Computed values

Calculations on ordered Zn$_{0.75}$Hg$_{0.25}$Se in P$\bar{4}$3m with revPBE+D3 yield a formation energy referenced to the F$\bar{4}$3m phases of ZnSe and HgSe of 10.43 meV atom⁻¹.